compound; symmetry; case; functional; calculated band gap [eV]; experiment
Ti₂Pt₃Cu₃(101̄0); No. 155; 8.1 Å film; DFT-PBEsol; 0.00; -
tetragonal yttrium orthoniobate; -; +2.4% biaxial strain in the (001) plane, other dimensions held; DFT-HSE06; 5.41; unstrained YNbO4 (C2/c): optical gap = 4.1 eV (absorbance spectrum)